First-principles data

crystal, symmetry, method, reflectance (λ = 450 nm) [%], reflectance (λ = 550 nm) [%], reflectance (λ = 633 nm) [%], reflectance (λ = 650 nm) [%]
Ta5B2As, No. 140, r2SCAN meta-GGA, 48, 51, 53, 53
Ti5TaRh4, No. 123, r2SCAN meta-GGA, 47, 46, 48, 49